DFT results

wurtzite CdS
functional: HSE06+D3
formation energy per atom: -0.74 eV atom⁻¹
lab value: formation enthalpy -144 kJ/mol, or -0.746 eV/atom (298 K)

Ti$_5$Ru$_3$ (P4/mmm, tetragonal)
functional: r²SCAN
formation energy per atom: -0.64 eV atom⁻¹

CaLaY$_2$ (R3m, rhombohedral)
functional: r²SCAN
formation energy per atom: 0.06 eV atom⁻¹

TlIn2UTe4 (P2/m)
functional: r2SCAN+rVV10
formation energy per atom: -0.55 eV atom⁻¹

Ag$_3$NbTe$_4$ (P-43m, cubic)
functional: r2SCAN+rVV10
formation energy per atom: -0.25 eV atom⁻¹

ordered MoS$_{0.5}$Se$_{1.5}$ (P3m1, trigonal)
functional: RPA@r2SCAN
formation energy per atom: -0.82 eV atom⁻¹

Sc4NiCu3 (P4/mmm)
functional: HSE06
formation energy per atom: -0.33 eV atom⁻¹

Bi$_2$Sb (C2/m, monoclinic)
functional: r2SCAN+rVV10
formation energy per atom: 0.00 eV atom⁻¹

Ir$_2$Co$_2$PtAl$_5$ (C2/m, monoclinic)
functional: PET-OMat-S (machine-learned potential)
formation energy per atom: -0.79 eV atom⁻¹

Sn$_3$CdO$_4$ (R-3m, rhombohedral)
functional: MS1
remark: doubtful: it includes the strain energy of another functional's geometry
formation energy per atom: -0.79 eV atom⁻¹

Hf$_4$Ni$_3$Au (Pm, monoclinic)
functional: LDA
remark: doubtful: it includes the strain energy of another functional's geometry
formation energy per atom: -0.49 eV atom⁻¹

SnO2 (P42/mmc)
functional: r2SCAN+rVV10
formation energy per atom: -1.09 eV atom⁻¹
lab value: SnO2 (tetragonal, P42/mnm): formation enthalpy -580.7 kJ/mol, or -2.006 eV/atom (298 K)

Rb3KCu2F9 (P-3m1)
functional: r²SCAN
formation energy per atom: -2.48 eV atom⁻¹

Na$_2$PbPaCl$_8$ (P2/m, monoclinic)
functional: r2SCAN+rVV10
formation energy per atom: -1.99 eV atom⁻¹

orthorhombic perovskite NdGaO$_3$
functional: LDA
formation energy per atom: -3.00 eV atom⁻¹

VCrSnC (P-3m1, trigonal)
functional: MS-B86bl
remark: doubtful: it includes the strain energy of another functional's geometry
formation energy per atom: -0.14 eV atom⁻¹

In$_2$Ge (P-3m1, trigonal)
functional: PBEsol
formation energy per atom: 0.05 eV atom⁻¹

ordered SnS$_{1.25}$Te$_{0.75}$ (P3m1, trigonal)
functional: rVV10
formation energy per atom: -0.28 eV atom⁻¹

ordered Sr$_{0.5}$Ca$_{2.5}$Zn$_2$ (P4/mmm, tetragonal)
functional: PET-OMat-S (machine-learned potential)
formation energy per atom: -0.19 eV atom⁻¹

Nb$_6$NiPt (Pm-3, cubic)
functional: PBEsol
formation energy per atom: -0.25 eV atom⁻¹

Nb$_2$Mn$_2$FeSi (Cmcm, orthorhombic)
functional: r²SCAN
formation energy per atom: -0.34 eV atom⁻¹

MgMn2O4 (I41/a)
functional: r2SCAN+U
formation energy per atom: -2.32 eV atom⁻¹

Er$_3$Al$_5$O$_{12}$ (Ia-3d, cubic)
functional: PBE0
formation energy per atom: -3.46 eV atom⁻¹

BaSr$_{10}$Ca$_6$ (P-31m, trigonal)
functional: r²SCAN
formation energy per atom: 0.05 eV atom⁻¹